Calculated properties

* cubic pyrochlore Cd₂Re₂O₇: PBEsol conventional cell volume 1082 Å³, number of atoms in the cell 88
* orthorhombic Sc₂HfN₃ [Immm, No. 71]: r2SCAN conventional cell volume 136.9 Å³, number of formula units Z 2
* β-germanium(II) telluride: SevenNet-0 (machine-learned potential) conventional cell volume 216.9 Å³, number of atoms in the cell 8
* monoclinic MgGeP₂O₈ [C2/m, No. 12]: r2SCAN+D3(BJ)-ATM conventional cell volume 248.1 Å³, number of formula units Z 2
* cubic LuSc₃N₄ [Pm3̄m, No. 221]: r2SCAN conventional cell volume 95.04 Å³, number of atoms in the cell 8
* rhombohedral NpNi₂ [R3̄m, No. 166]: r2SCAN conventional cell volume (hexagonal axes, 18 atoms) 262.7 Å³
* orthorhombic InVO₄ (indium orthovanadate) [Pnc2, No. 30]: PBEsol conventional cell volume (12 atoms) 135.9 Å³
* hexagonal CrC₂ [P6/mmm, No. 191]: OFR2 (remark: not the ground state) conventional cell volume 23.87 Å³, number of formula units Z 1
* MgZnO2 [R-3m]: vdW-DF-cx conventional cell volume (hexagonal axes) 116.8 Å³, number of formula units Z 3, volume per atom 9.733 Å³
* cubic Sm₃GaC [Pm3̄m, No. 221]: r2SCAN conventional cell volume 123.7 Å³, number of atoms in the cell 5
* tetragonal germanium monophosphide: OFR2 conventional cell volume 70.68 Å³, number of formula units Z 2
* tetragonal Ba₂AlTaO₆ (barium aluminum tantalate) [P4/mmm, No. 123]: r2SCAN conventional cell volume (10 atoms) 128.7 Å³
* orthorhombic YScGa₂ [Amm2, No. 38]: SevenNet-0 (machine-learned potential) conventional cell volume 177.6 Å³, number of formula units Z 2
* hexagonal HgScHf₂N₂ [P6₃/mmc, No. 194]: r2SCAN conventional cell volume 178.1 Å³, number of atoms in the cell 12
* rhombohedral As₃P [R3̄m, No. 166]: r2SCAN+D3(BJ) conventional cell volume (hexagonal axes, Z = 6) 492.0 Å³
* rhombohedral Sn₄CdSeTe₄ [R3m, No. 160]: HSE12 conventional cell volume (hexagonal axes, 30 atoms) 934.3 Å³
* BaCaIrO4 [I4mm]: PBEsol conventional cell volume 192.7 Å³, number of atoms in the cell 14
* FeCo2Ni [P-6m2]: PET-OMat-S (machine-learned potential) conventional cell volume 43.12 Å³, number of formula units Z 1
* Ge10SnSi3C2 [Cm]: PBEsol conventional cell volume 631.7 Å³, number of atoms in the cell 32
* orthorhombic TiMoGe₄ [Pmn2₁, No. 31]: r2SCAN conventional cell volume (Z = 2) 194.5 Å³
* rock-salt caesium fluoride [Fm3̄m, No. 225]: BEEF-vdW conventional cell volume (8 atoms) 239.6 Å³
* orthorhombic Ba₂TiZrO₆ [Amm2, No. 38]: r2SCAN conventional cell volume 281.6 Å³, number of atoms in the cell 20
* orthorhombic V₂WCr₃ [Cmmm, No. 65]: r2SCAN conventional cell volume (Z = 2) 152.3 Å³, volume per atom 12.69 Å³
* orthorhombic CsYMgS₃ [Cmcm, No. 63]: r2SCAN+rVV10 conventional cell volume (Z = 4) 670.6 Å³
* α-titanium: HSE06 conventional cell volume (2 atoms) 34.37 Å³
* orthorhombic RbCu₂TaTe₄ [Ama2, No. 40]: r2SCAN+rVV10 conventional cell volume 987.2 Å³, number of atoms in the cell 32, volume per atom 30.85 Å³
* tetragonal BeCdSn₂As₄ [I4̄2m, No. 121]: TPSS conventional cell volume (Z = 2) 408.4 Å³
* hexagonal Au₉Ga₂Bi [P6/mmm, No. 191]: r2SCAN conventional cell volume (12 atoms) 222.2 Å³, volume per atom 18.52 Å³
* hexagonal Al₄Pt₂GaGe [P6̄m2, No. 187]: PBEsol conventional cell volume 130.9 Å³, number of formula units Z 1
* orthorhombic TlCl (thallium monochloride) [Cmcm, No. 63]: PBEsol conventional cell volume 232.3 Å³, number of atoms in the cell 8
* rhombohedral tetraboron carbide: r2SCAN+D3 conventional cell volume (hexagonal axes, 45 atoms) 328.9 Å³
* orthorhombic Hf₂TaC₃ [Immm, No. 71]: PBEsol conventional cell volume (Z = 2) 140.7 Å³